Within r2SCAN, Th5SbTe4 [I4/m] is found to have a solar absorptance of a flat surface of 42 %, a Q_LSP (−ε′/ε″) at 800 nm of 1.61, a R at 800 nm of 75 %, a light transmittance τ_v of a layer of thickness 10 nm under daylight illumination of 60 %, a polarization contrast in reflectance at 800 nm of 0 points and an intermediate principal plasma energy normalized to the largest of 0.97.
Within PBE, CuLi₂B [P3̄m1, trigonal] is found to have a total magnetic moment per atom of 0.00 Bohr magnetons per atom.